orthorhombic MoScO4 (space group Pbcn, orthorhombic)
functional: r2SCAN+U
Pugh ratio (K/G): 2.17
vl: 7.78 km/s
vt: 4.16 km/s
Debye velocity: 4.64 km/s
Debye temperature: 612 K
minimum lattice thermal conductivity: 1.8 W/mK

tetragonal PdHfAs2 (space group P4/nmm, tetragonal)
functional: r2SCAN meta-GGA
n(As 4p) per atom summed over filled states: 3.5
normalized first moment of the occupied As 4p projected density of states about EF: -4.12 eV

triclinic C18H17ClN2O2 (space group P-1, triclinic)
functional: r2SCAN+rVV10 shifted to the HSE06 gap
calculated onset–gap separation (E_onset − E_gap): 0.03 eV
absorption threshold for vertical transitions at α = 10 μm⁻¹: 2.60 eV
coefficient of direct absorption for 589 nm light: 0.00 per μm
ideal solar cell efficiency for a 0.5 μm thick absorber with direct absorption only: 7.7 %

triclinic V2Bi4O11 (space group P1, triclinic)
functional: HSE06 hybrid DFT
calculated smallest direct band-gap energy Eg,dir: 4.14 eV
calculated fundamental gap including spin–orbit effects: 3.61 eV
calculated lowest direct energy gap with spin–orbit effects: 3.73 eV